compound & symmetry & theory & result \\
\hline
fresnoite (Ba$_{2}$TiSi$_{2}$O$_{8}$) & - & rigid-ion Morse (force field) & volume of the conventional unit cell (26 atoms) 381.5 Å³ \\
tetragonal CdHgBe$_{2}$S$_{4}$ & #121 & r2SCAN & volume of the conventional unit cell 311.4 Å³; number of formula units Z 2 \\